Simulation summary

We ran r2SCAN+rVV10 on molybdenum trioxide [R3m] and found that its net spin moment is 0.00 μB per atom.

We ran DFT (r2SCAN) on La2Ag [P4/mmm] and found that its net spin moment is 0.00 μB per atom.

When Ce2Rh3Sn5 [Cmc21] is calculated with DFT (r2SCAN), the net spin moment is 0.00 μB per atom.

When NaNbS2 [P6_3/mmc] is calculated with r2SCAN+rVV10, the net spin moment is 0.00 μB per atom.

When HfMnRuAl [F-43m] is calculated with DFT (r2SCAN), the net spin moment is 0.96 μB per atom.

When LaRh4Bi12 [Im-3] is calculated with r2SCAN+rVV10, the net spin moment is 0.00 μB per atom.

We ran DFT (r2SCAN) on Hf3CuSi3 [C2/m] and found that its net spin moment is 0.00 μB per atom.

When Cu13Ga2 [P-1] is calculated with DFT (r2SCAN), the net spin moment is 0.00 μB per atom.

We ran r2SCAN+D3(BJ) on NaRhF6 [R-3] (-2.4% biaxial strain in the (0001) plane) and found that its net spin moment is 0.25 μB per atom.

When CuSb2F8 [C2/m] is calculated with r2SCAN+U+rVV10, the net spin moment is 0.00 μB per atom.

When CsGdZnTe3 [Cmcm] is calculated with AM05 (remark: in its own antiferromagnetic order), the net spin moment is 0.00 μB per atom.

We ran DFT (r2SCAN) on Sr4Zn3Al [Pmm2] and found that its net spin moment is 0.09 μB per atom.